{"compound": "orthorhombic In2UO6", "space_group": "Pbcn", "method": "r²SCAN+rVV10", "unit cell volume (36 atoms) [Å³]": 473.8, "volume per atom [Å³]": 13.16}
{"compound": "tetragonal Rb2TlNbCl6", "space_group": "I4/m", "method": "r²SCAN+rVV10", "unit cell volume (20 atoms) [Å³]": 616.8}
{"compound": "tetragonal YCuZnGa2", "space_group": "I4mm", "method": "PET-OMat-S (machine-learned potential)", "unit cell volume (Z = 2) [Å³]": 179.2, "volume per atom [Å³]": 17.92}
{"compound": "tetragonal La5Cu4As4O4Cl2", "space_group": "I4/mmm", "method": "r2SCAN", "unit cell volume [Å³]": 707.6, "number of formula units Z": 2}
{"compound": "tetragonal Sc2O2Te", "space_group": "I4/mmm", "method": "r2SCAN", "unit cell volume [Å³]": 163.3, "number of atoms in the cell": 10}
{"compound": "tetragonal Cs3TlSn2Cl12", "space_group": "P-4m2", "method": "r2SCAN", "unit cell volume [Å³]": 556.6, "number of atoms in the cell": 18}
{"compound": "orthorhombic PdAuCuIn", "space_group": "F222", "method": "r2SCAN", "unit cell volume (Z = 4) [Å³]": 256.3}
{"compound": "NaMnO2", "space_group": "Pmmn", "method": "r²SCAN+U", "unit cell volume [Å³]": 86.24, "number of formula units Z": 2}
{"compound": "demicheleite-(I) (BiSI)", "space_group": "Pnma", "method": "r²SCAN+rVV10", "unit cell volume (Z = 4) [Å³]": 370.8}
{"compound": "lithium niobite (LiNbO2)", "method": "MACE-MPA-0 (machine-learned potential)", "unit cell volume (8 atoms) [Å³]": 81.23}
{"compound": "hexagonal HfOs2", "space_group": "P6_3/mmc", "method": "PET-OMat-S (machine-learned potential)", "unit cell volume [Å³]": 201.8, "number of formula units Z": 4}
{"compound": "orthorhombic Al4B3P7", "space_group": "Imm2", "method": "r2SCAN", "unit cell volume (Z = 2) [Å³]": 458.5}